monoclinic Br4 Cs2 Pb1 (space group No. 12), +1% (010) biaxial strain
functional: r2SCAN
longest Pb–neighbour distance in the first coordination sphere: 3.068 Å
perpendicular strain ε_⊥ along the (010) normal: -0.816 %